Calculated properties

The (110) facet of marcasite RuP2 (outermost layer P, subsurface P and 2 Ru) was studied in r²SCAN, where its outward displacement of the outermost P atoms relative to the slab centre equals -0.59 Å. The (111) facet of inverse perovskite Ba3PbO (outermost layer half a plane of O, subsurface Ba3Pb) was studied in r2SCAN+rVV10, where its outward displacement of the outermost O atoms relative to the slab centre equals -0.55 Å. Within r2SCAN+rVV10, the (01-1) facet of triclinic AgBiP2S6 in P-1, #2 (outermost layer S, subsurface S and 2 S) is found to have an outward displacement of the outermost S atoms relative to the slab centre of -0.01 Å. The (101) facet of tetragonal AgCu2TaSe4 in P-42m, #111 (outermost layer half a plane of AgCuSe2, subsurface Se) was studied in r2SCAN+rVV10, where its outward displacement of the outermost Se atoms relative to the slab centre equals -0.04 Å, its outward displacement of the outermost Cu atoms relative to the slab centre equals -0.31 Å and its outward displacement of the outermost Ag atoms relative to the slab centre equals -1.93 Å. The (100) facet of rock salt ScN (outermost layer ScN, subsurface ScN) was studied in r²SCAN, where its outward displacement of the outermost Sc atoms relative to the slab centre equals -0.06 Å and its outward displacement of the outermost N atoms relative to the slab centre equals -0.06 Å. The (111) facet of Heusler Co2VAl (outermost layer half a plane of Al, subsurface Co) was studied in r²SCAN, where its outward displacement of the outermost Al atoms relative to the slab centre equals -0.10 Å. Within r²SCAN, the (001) surface of PdP2 in C2/c (ending in half a plane of Pd over P) is found to have an outward displacement of the outermost Pd atoms relative to the slab centre of -0.48 Å. The (101) facet of orthorhombic ErPS in Pnma, #62 (outermost layer Er, subsurface Er and S) was studied in r²SCAN, where its outward displacement of the outermost Er atoms relative to the slab centre equals -0.35 Å. Within r²SCAN, the (001) facet of orthorhombic KAsO3 in P212121, #19 (outermost layer O, subsurface K) is found to have an outward displacement of the outermost O atoms relative to the slab centre of -0.15 Å. The (101) facet of tetragonal LaOF (outermost layer OF, subsurface La) was studied in r²SCAN, where its outward displacement of the outermost O atoms relative to the slab centre equals -0.09 Å and its outward displacement of the outermost F atoms relative to the slab centre equals -0.09 Å. The (112) surface of Sr2Au3Ga4Si in P-4m2 (ending in AuGa over Sr2AuGa2Si) was studied in r²SCAN, where its outward displacement of the outermost Au atoms relative to the slab centre equals -0.34 Å and its outward displacement of the outermost Ga atoms relative to the slab centre equals -0.11 Å. Within r2SCAN+U, the (001) facet of monoclinic Fe(TeO3)F in P21/c, #14 (outermost layer F, subsurface FeO) is found to have an outward displacement of the outermost F atoms relative to the slab centre of 0.44 Å. Within r²SCAN, the (011) facet of orthorhombic K2SnCl4·H2O in Pnma, #62 (outermost layer K, subsurface ClH) is found to have an outward displacement of the outermost K atoms relative to the slab centre of -0.23 Å. Within r²SCAN, the (001) facet of orthorhombic CuNb2O6 (outermost layer O, subsurface O and O) is found to have an outward displacement of the outermost O atoms relative to the slab centre of -0.04 Å. The (010) facet of orthorhombic Sc5WRu6 in Cmmm, #65 (outermost layer 2 Sc, subsurface 2 Ru) was studied in r²SCAN, where its outward displacement of the outermost Sc atoms relative to the slab centre equals -0.01 Å. Within r²SCAN, the (001) facet of orthorhombic BaAg2SiS4 in I222, #23 (outermost layer Ag, subsurface 2 S) is found to have an outward displacement of the outermost Ag atoms relative to the slab centre of -0.41 Å. The (01-1) facet of triclinic Y4Hf3O12 in P-1, #2 (outermost layer O, subsurface O, O, O and O) was studied in r²SCAN, where its outward displacement of the outermost O atoms relative to the slab centre equals -0.13 Å. Within r²SCAN, the (001) facet of orthorhombic BaIrIn2 in Cmcm, #63 (outermost layer In, subsurface BaIr) is found to have an outward displacement of the outermost In atoms relative to the slab centre of -0.11 Å. The (100) surface of YAu2GaAl in P4/nmm (ending in YAu2GaAl over YAu2GaAl) was studied in r²SCAN, where its outward displacement of the outermost Y atoms relative to the slab centre equals -0.26 Å, its outward displacement of the outermost Ga atoms relative to the slab centre equals 0.19 Å and its outward displacement of the outermost Al atoms relative to the slab centre equals -0.10 Å. The (001) facet of monoclinic Gd(NO3)(OH)2 in P21, #4 (outermost layer O (out of NO2), subsurface NO (out of NO2) and O) was studied in r2SCAN+rVV10, where its outward displacement of the outermost O atoms relative to the slab centre equals 0.07 Å. The (110) facet of monoclinic RbCuCl3 in C2/c, #15 (outermost layer RbCl, subsurface Rb) was studied in r²SCAN, where its outward displacement of the outermost Rb atoms relative to the slab centre equals -0.26 Å and its outward displacement of the outermost Cl atoms relative to the slab centre equals 0.01 Å. The (10-10) facet of Nb2CS MAX phase (outermost layer S (out of Nb2S), subsurface 2 Nb (out of Nb2S) and 2 C) was studied in r²SCAN, where its outward displacement of the outermost S atoms relative to the slab centre equals -0.03 Å. Within r²SCAN, the (100) facet of cubic SrB6 in Pm-3m, #221 (outermost layer half a plane of Sr, subsurface B) is found to have an outward displacement of the outermost Sr atoms relative to the slab centre of -0.22 Å. Within r2SCAN+rVV10, the (001) facet of tetragonal YTe2 in P4/nmm, #129 (outermost layer half a plane of Te, subsurface Y) is found to have an outward displacement of the outermost Te atoms relative to the slab centre of -0.06 Å. Within r²SCAN, the (112) facet of tetragonal La2Pd4InSn3 in P-4m2, #115 (outermost layer PdSn, subsurface La2Pd2InSn) is found to have an outward displacement of the outermost Pd atoms relative to the slab centre of -0.49 Å and an outward displacement of the outermost Sn atoms relative to the slab centre of 0.09 Å. Within r2SCAN+rVV10, the (100) facet of monoclinic Bi3ScSe6 in P21/m, #11 (outermost layer Bi, subsurface Se) is found to have an outward displacement of the outermost Bi atoms relative to the slab centre of -0.34 Å. The (110) facet of tetragonal Tm2Ni2Sn in P4/mbm, #127 (outermost layer half a plane of Sn, subsurface Tm) was studied in r²SCAN, where its outward displacement of the outermost Sn atoms relative to the slab centre equals -0.11 Å. The (101) facet of tetragonal VAuAl in P4/nmm, #129 (outermost layer Al, subsurface V) was studied in r²SCAN, where its outward displacement of the outermost Al atoms relative to the slab centre equals -0.30 Å. Within r²SCAN, the (010) facet of orthorhombic Sc7Te in Cmcm, #63 (outermost layer 2 Sc, subsurface Sc2Te) is found to have an outward displacement of the outermost Sc atoms relative to the slab centre of -0.18 Å. The (100) facet of tetragonal Fe5Ga2Si in I4/mmm, #139 (outermost layer Fe5Ga2Si, subsurface Fe5Ga2Si) was studied in r²SCAN, where its outward displacement of the outermost Ga atoms relative to the slab centre equals 0.30 Å and its outward displacement of the outermost Si atoms relative to the slab centre equals -0.15 Å. The (101) facet of tetragonal LaCo2As2 in I4/mmm, #139 (outermost layer As, subsurface Co) was studied in r²SCAN, where its outward displacement of the outermost As atoms relative to the slab centre equals 0.05 Å. Within r²SCAN, the (100) facet of tetragonal ScV2Ga4 in I4/mmm, #139 (outermost layer 2 Ga, subsurface ScV2) is found to have an outward displacement of the outermost Ga atoms relative to the slab centre of -0.01 Å.